First-principles data

Within r2SCAN+rVV10, NdSbTe in P4/nmm, #129 is found to have a states at the Fermi level per eV per atom of its element (Nd 5d) of 0.054, a states at the Fermi level per eV per atom of its element (Sb 5s) of 0.025, a states at the Fermi level per eV per atom of its element (Sb 5p) of 0.18, a states at the Fermi level per eV per atom of its element (Te 5s) of 0.006 and a states at the Fermi level per eV per atom of its element (Te 5p) of 0.27. Nb$_{11}$W$_5$ in Pm$\bar{3}$m, #221 was studied in r²SCAN, where its states at the Fermi level per eV per atom of its element (Nb 4d) equals 0.89 and its states at the Fermi level per eV per atom of its element (W 5d) equals 0.79. Mo2Fe21B6 in Fm-3m was studied in r²SCAN, where its states at the Fermi level per eV per atom of its element (Mo 4d) equals 0.54, its states at the Fermi level per eV per atom of its element (Fe 3d) equals 0.42 and its states at the Fermi level per eV per atom of its element (B 2p) equals 0.15. Ti4AsN3 in P63/mmc was studied in r²SCAN, where its states at the Fermi level per eV per atom of its element (Ti 3d) equals 0.54, its states at the Fermi level per eV per atom of its element (As 4s) equals 0.015, its states at the Fermi level per eV per atom of its element (As 4p) equals 0.098 and its states at the Fermi level per eV per atom of its element (N 2p) equals 0.058. BaIrSn5 in P4/mmm was studied in r²SCAN, where its states at the Fermi level per eV per atom of its element (Ba 5d) equals 0.12, its states at the Fermi level per eV per atom of its element (Ir 5d) equals 0.32, its states at the Fermi level per eV per atom of its element (Sn 5s) equals 0.050 and its states at the Fermi level per eV per atom of its element (Sn 5p) equals 0.24. La5Ga2Sb in I4/mcm was studied in r²SCAN, where its states at the Fermi level per eV per atom of its element (La 5d) equals 0.96, its states at the Fermi level per eV per atom of its element (La 4f) equals 0.085, its states at the Fermi level per eV per atom of its element (Ga 4s) equals 0.011, its states at the Fermi level per eV per atom of its element (Ga 4p) equals 0.23, its states at the Fermi level per eV per atom of its element (Sb 5s) equals 0.010 and its states at the Fermi level per eV per atom of its element (Sb 5p) equals 0.096. Within r²SCAN, molybdenum mononitride in P6$_3$/mmc, #194 is found to have a states at the Fermi level per eV per atom of its element (Mo 4d) of 0.58 and a states at the Fermi level per eV per atom of its element (N 2p) of 0.085. Within r²SCAN, Cu$_5$Se$_2$S$_2$ in Cm, #8 is found to have a states at the Fermi level per eV per atom of its element (Cu 3d) of 0.48, a states at the Fermi level per eV per atom of its element (Se 4p) of 0.92 and a states at the Fermi level per eV per atom of its element (S 3p) of 0.72. Within r²SCAN, Ag$_8$Zn$_2$Al in C2/m, #12 is found to have a states at the Fermi level per eV per atom of its element (Ag 4d) of 0.040, a states at the Fermi level per eV per atom of its element (Zn 3d) of 0.004 and a states at the Fermi level per eV per atom of its element (Al 3p) of 0.52. Within r²SCAN, MnCoPt$_6$ in P4/mmm, #123 is found to have a states at the Fermi level per eV per atom of its element (Mn 3d) of 0.17, a states at the Fermi level per eV per atom of its element (Co 3d) of 0.64 and a states at the Fermi level per eV per atom of its element (Pt 5d) of 0.88. Ca3Mg7Zn2 in R-3m was studied in r²SCAN, where its states at the Fermi level per eV per atom of its element (Ca 3d) equals 0.88 and its states at the Fermi level per eV per atom of its element (Zn 3d) equals 0.005. Zr3NiRh2Al3 in P-62m was studied in r²SCAN, where its states at the Fermi level per eV per atom of its element (Zr 4d) equals 0.57, its states at the Fermi level per eV per atom of its element (Ni 3d) equals 0.39, its states at the Fermi level per eV per atom of its element (Rh 4d) equals 0.38 and its states at the Fermi level per eV per atom of its element (Al 3p) equals 0.37. Within r²SCAN, YPt$_9$Al$_2$ in P4/mmm, #123 is found to have a states at the Fermi level per eV per atom of its element (Y 4d) of 0.16, a states at the Fermi level per eV per atom of its element (Pt 5d) of 0.72 and a states at the Fermi level per eV per atom of its element (Al 3p) of 0.073. TiRh$_2$P$_{12}$ in C2/c, #15 was studied in r²SCAN, where its states at the Fermi level per eV per atom of its element (Ti 3d) equals 0.59, its states at the Fermi level per eV per atom of its element (Rh 4d) equals 0.11 and its states at the Fermi level per eV per atom of its element (P 3p) equals 0.081. Ba$_6$HgTe$_3$I$_2$ in C2/m, #12 was studied in r2SCAN+rVV10, where its states at the Fermi level per eV per atom of its element (Ba 5d) equals 0.63, its states at the Fermi level per eV per atom of its element (Hg 5d) equals 0.015, its states at the Fermi level per eV per atom of its element (Te 5s) equals 0.003, its states at the Fermi level per eV per atom of its element (Te 5p) equals 0.025 and its states at the Fermi level per eV per atom of its element (I 5p) equals 0.020. MgNbNi$_4$ in F$\bar{4}$3m, #216 was studied in r²SCAN, where its states at the Fermi level per eV per atom of its element (Nb 4d) equals 1.02 and its states at the Fermi level per eV per atom of its element (Ni 3d) equals 0.68. Sr$_{11}$Sb$_{10}$ in I4/mmm, #139 was studied in r2SCAN+rVV10, where its states at the Fermi level per eV per atom of its element (Sr 4d) equals 0.13, its states at the Fermi level per eV per atom of its element (Sb 5s) equals 0.023 and its states at the Fermi level per eV per atom of its element (Sb 5p) equals 0.45. Within r²SCAN, Ba3Np2N6 in I4/mmm is found to have a states at the Fermi level per eV per atom of its element (Ba 5d) of 0.063, a states at the Fermi level per eV per atom of its element (Np 6d) of 0.10, a states at the Fermi level per eV per atom of its element (Np 5f) of 0.53 and a states at the Fermi level per eV per atom of its element (N 2p) of 0.42. Within r²SCAN, YTi$_2$CoIr in I4mm, #107 is found to have a states at the Fermi level per eV per atom of its element (Y 4d) of 0.70, a states at the Fermi level per eV per atom of its element (Ti 3d) of 0.80, a states at the Fermi level per eV per atom of its element (Co 3d) of 0.27 and a states at the Fermi level per eV per atom of its element (Ir 5d) of 0.18. Y$_4$Ru$_3$Ag in P4/mmm, #123 was studied in r²SCAN, where its states at the Fermi level per eV per atom of its element (Y 4d) equals 0.34, its states at the Fermi level per eV per atom of its element (Ru 4d) equals 0.35 and its states at the Fermi level per eV per atom of its element (Ag 4d) equals 0.034. LaPt$_2$GaSi in P4/nmm, #129 was studied in r²SCAN, where its states at the Fermi level per eV per atom of its element (La 5d) equals 0.71, its states at the Fermi level per eV per atom of its element (La 4f) equals 0.075, its states at the Fermi level per eV per atom of its element (Pt 5d) equals 0.33, its states at the Fermi level per eV per atom of its element (Ga 4s) equals 0.025, its states at the Fermi level per eV per atom of its element (Ga 4p) equals 0.46 and its states at the Fermi level per eV per atom of its element (Si 3p) equals 0.45. Y2NiPt3Ga2 in P3m1 was studied in r²SCAN, where its states at the Fermi level per eV per atom of its element (Y 4d) equals 0.55, its states at the Fermi level per eV per atom of its element (Ni 3d) equals 0.46, its states at the Fermi level per eV per atom of its element (Pt 5d) equals 0.17, its states at the Fermi level per eV per atom of its element (Ga 4s) equals 0.042 and its states at the Fermi level per eV per atom of its element (Ga 4p) equals 0.57. Within r²SCAN, Pd$_8$SnTe$_2$ in C2/m, #12 is found to have a states at the Fermi level per eV per atom of its element (Pd 4d) of 0.27, a states at the Fermi level per eV per atom of its element (Sn 5s) of 0.12, a states at the Fermi level per eV per atom of its element (Sn 5p) of 0.21, a states at the Fermi level per eV per atom of its element (Te 5s) of 0.042 and a states at the Fermi level per eV per atom of its element (Te 5p) of 0.46. ZrRhSi in P2$_1$/m, #11 was studied in r²SCAN, where its states at the Fermi level per eV per atom of its element (Zr 4d) equals 0.72, its states at the Fermi level per eV per atom of its element (Rh 4d) equals 0.60 and its states at the Fermi level per eV per atom of its element (Si 3p) equals 0.28. Within r²SCAN, MoAl$_2$ in Cmcm, #63 is found to have a states at the Fermi level per eV per atom of its element (Mo 4d) of 0.69 and a states at the Fermi level per eV per atom of its element (Al 3p) of 0.053. Within r²SCAN, CuCr5S8 in F-43m is found to have a states at the Fermi level per eV per atom of its element (Cu 3d) of 0.13, a states at the Fermi level per eV per atom of its element (Cr 3d) of 0.53 and a states at the Fermi level per eV per atom of its element (S 3p) of 0.22. UCI in C2/m was studied in r2SCAN+rVV10, where its states at the Fermi level per eV per atom of its element (U 6d) equals 0.12, its states at the Fermi level per eV per atom of its element (U 5f) equals 0.70, its states at the Fermi level per eV per atom of its element (C 2p) equals 0.025 and its states at the Fermi level per eV per atom of its element (I 5p) equals 0.019. Within r²SCAN, NbV$_2$Mo$_2$ in R$\bar{3}$m, #166 is found to have a states at the Fermi level per eV per atom of its element (Nb 4d) of 0.50, a states at the Fermi level per eV per atom of its element (V 3d) of 0.95 and a states at the Fermi level per eV per atom of its element (Mo 4d) of 0.33. ScAg$_2$Zn$_{10}$ in Fmmm, #69 was studied in r²SCAN, where its states at the Fermi level per eV per atom of its element (Sc 3d) equals 1.63, its states at the Fermi level per eV per atom of its element (Ag 4d) equals 0.061 and its states at the Fermi level per eV per atom of its element (Zn 3d) equals 0.008. Within r²SCAN, RhZn$_5$ in Cmmm, #65 is found to have a states at the Fermi level per eV per atom of its element (Rh 4d) of 0.43 and a states at the Fermi level per eV per atom of its element (Zn 3d) of 0.007. Within r²SCAN, Sc$_{13}$Mg$_2$ in P$\bar{1}$, #2 is found to have a states at the Fermi level per eV per atom of its element (Sc 3d) of 1.05. AuTaS$_2$ in P$\bar{6}$m2, #187 was studied in r²SCAN, where its states at the Fermi level per eV per atom of its element (Au 5d) equals 0.018, its states at the Fermi level per eV per atom of its element (Ta 5d) equals 0.21 and its states at the Fermi level per eV per atom of its element (S 3p) equals 0.027.